First-principles data

HSE06 run on La4RuAu3 in Pmm2, #25 finished: volume of the conventional unit cell = 214.6 Å³, number of formula units Z = 1
PBEsol run on half-Heusler HfRhAs in F-43m, #216 finished: volume of the conventional unit cell (12 atoms) = 218.6 Å³
rev-vdW-DF2 run on 2H-WS2 finished: volume of the conventional unit cell = 107.9 Å³, number of atoms in the cell = 6
optB88-vdW run on La2Au6Tl in P-3m1, #164 finished: volume of the conventional unit cell (Z = 1) = 209.2 Å³